Computed values

r2SCAN gives Nb2Co2Ga (P4/mbm, no. 127) a quadrupole coupling size (Co) of 66.4 MHz, a highest NQR line (Co) of 14.1 MHz, a field gradient Vzz (Ga) of 5.71 ×10²¹ V/m², a field gradient's asymmetry (Ga) of 0.00, a quadrupole coupling size (Ga) of 23.6 MHz and a highest NQR line (Ga) of 11.8 MHz.
r2SCAN predicts that MnAl2O5 (Cmcm, no. 63) has a volume of 10 Å³ per atom.
HSE06 predicts that Zr replacing Y in bixbyite yttrium oxide (Wyckoff site 8a, x = 0, y = 0, z = 0) (remark: further charges may be stable) has an emission width at 300 K (hole capture at charge 0) of 0.68 eV.
r2SCAN+U gives CaCo2F6(10-10) (P-31m, no. 162) (top layer CoF2, then CaF2, from the bulk band edges) a surface ionization energy of 6.2 eV.
r2SCAN predicts that BiZnF5 (C2/c, no. 15) has an electron mass (along c) of 0.44 m_e, an electron mass (normal to the bc plane) of 0.87 m_e and an electron mass (along b) of 1.0 m_e.
HSE06 predicts that Lu2SiPO6N (Cm) has a computed band gap of 5.6 eV.
MACE-MPA-0 (machine-learned potential) predicts that CrFeIrPt (Pmm2, no. 25) ((1+1) SL) (remark: not the ground state) has a volume of 14 Å³ per atom.
r2SCAN+rVV10 predicts that Na2RaP2 (I4/mmm) has an electrons per atom (filled shells, P 3p) of 4.5 and a band centre from the valence band top (filled shells, P 3p) of -2.22 eV.
r2SCAN gives Sc6Au5Ga (Cmmm, no. 65) a permittivity at 633 nm (ε1) of -1.7 and a permittivity at 633 nm (ε2) of 9.6.
HSEsol gives a 2D form of CaMgSbI (2L, θ = 180°, I atop Ca) a computed smallest direct gap of 2.718 eV.
HSE06 predicts that FePdIrO6 (P-31c, no. 163) has a computed gap of one spin of 1.55 eV.
r2SCAN+rVV10 gives C10H14O2 (Cc, no. 9) a nearest neighbours (C–H) of 1.09 Å and a nearest neighbours (C–O) of 1.21 Å.